First-principles data

| crystal | space group | theory | result |
|---|---|---|---|
| InCdBiBr4Cl2 | C2 | PBEsol | unit cell volume (Z = 2) 602.5 Å³ |
| YTi7Si8O28 | C2 | HSE06 | volume of the unit cell (88 atoms) 984.7 Å³ |
| ZnGaAlSe4 | I-4 | r2SCAN+rVV10 | volume of the unit cell (14 atoms) 332.1 Å³ |
| CsTlF3 | Fm-3m | r²SCAN | volume of the unit cell (Z = 8) 877.6 Å³ |
| K2GeOS2 | C2/m | r2SCAN+rVV10 | cell volume V 593.5 Å³; number of atoms in the cell 24 |
| NbMo7F48 | Immm | HSE06+D3 | unit cell volume 2045 Å³; number of atoms in the cell 112 |
| C7H8N4S | P2_1 | rVV10 | volume of the unit cell (40 atoms) 398.2 Å³ |
| Si2GeSn | P-4m2 | SCAN | unit cell volume 96.81 Å³; number of formula units Z 1; volume per atom 24.20 Å³ |